Within a learned potential, quasi-harmonic to first order, on a structure that the potential relaxed and DFT didn't, Al₅B₄Mo₄Ni₃ [Pmmm] is found to have a mean linear thermal expansion from 300 to 1000 K by a learned potential of 10.0 10⁻⁶/K, a thermal pressure coefficient at 300 K by a learned potential of 5.36 MPa/K, a thermal expansion along a at 300 K by a learned potential of 7.9 10⁻⁶/K, a thermal expansion along b at 300 K by a learned potential of 9.0 10⁻⁶/K and a thermal expansion along c at 300 K by a learned potential of 9.7 10⁻⁶/K.